| Compound | Symmetry | Case | Theory | Remark | Result |
|---|---|---|---|---|---|
| GeZr | Pnma | T = 600 K | r2SCAN meta-GGA | - | median mean free path of heat-carrying phonons 15 nm; median group velocity vg of the heat carriers 2.6 km/s; κ-weighted median phonon relaxation time 5.6 ps |
| ordered Mg0.5Cd0.5S0.5Se0.5 | P3m1 | - | DFT (PBEsol) | - | lowest optical phonon frequency at Γ (imaginary shown as negative) 56.65 1/cm; average κL at room temperature 8.117 W/(m·K); 300 K lattice thermal conductivity (LTC) transverse to the c axis 9.055 W/(m·K); lattice contribution to the c-axis thermal conductivity at room temperature 6.240 W/(m·K); average κL at room temperature (isotopically pure) 8.348 W/(m·K) |
| H6NaNiY | F-43m | - | r2SCAN meta-GGA | - | formation enthalpy -0.40 eV per atom |
| AgCo3Mo2 | P-6m2 | - | r2SCAN meta-GGA | without LO-TO splitting | highest phonon wavenumber at q = 0 (without LO–TO splitting) 245 1/cm |
| As2P3STh6 | C2/m | - | r2SCAN+rVV10 | - | wavelength of the reflectance dip 520 nm; reflectance at the dip 17 % |
| Au3Bi4Pd | Pmm2 | - | r2SCAN meta-GGA | - | CIE L* 86; CIELAB a* 1; CIELAB yellow-blue coordinate b* 4; C*ab 5 |
| SbSI | C2/m | As substituting for S, 1 in 12 | rVV10 | - | ΔE_sub 1.60 eV |
| Cu3MgY2 | P-3m1 | - | r2SCAN meta-GGA | - | unscreened Drude ħω_p 3.62 eV; lowest bare plasma energy over all polarisations 3.39 eV; lowest plasmon energy 12.43 eV; −Re(ε)/Im(ε) at a wavelength of 633 nm 0.58; absorptance averaged over the solar spectrum in the opaque limit 36 %; fraction of daylight transmitted by a 10-nm-thick film 47 % |
| In6La2Sr | P6/mmm | - | r2SCAN meta-GGA | - | shortest In–In distance 2.85 Å; nearest-neighbour La–In distance 3.50 Å; nearest-neighbour Sr–In distance 3.52 Å |
| AlAuMoTi | Pmmm | - | SevenNet-0 (machine-learned potential) | - | bulk modulus 154 GPa |
| Ca4OS3 | Pmn21 | applied [100]–[010] shear of +2.4% | PET-MAD-S 1.6 (machine-learned potential) | - | strain energy 0.212 meV per atom; stress in shear 0.112 GPa |
| Co2NiRh | I-4m2 | - | r2SCAN meta-GGA | - | mean atoms-in-molecules (AIM) basin volume for Co 10.5 Å^3; mean atoms-in-molecules (AIM) basin volume for Ni 10.8 Å^3; mean atoms-in-molecules (AIM) basin volume for Rh 14.9 Å^3 |